First-principles data

| Crystal | Space group | Case | Method | Filled surface states above valence top [eV] | Empty surface states below conduction bottom [eV] | Tensile surface stress averaged over directions [N/m] |
|---|---|---|---|---|---|---|
| C3H6MnN4O4 | Pca2_1, orthorhombic | (100)-oriented surface, terminated by a half-occupied layer of H over O | r2SCAN+rVV10 | 0.11 | 0.51 | 0.1 |